First-principles data

CeWO$_4$Cl (#7) by revPBE → spin contribution to the Ce magnetic moment 0.92 μB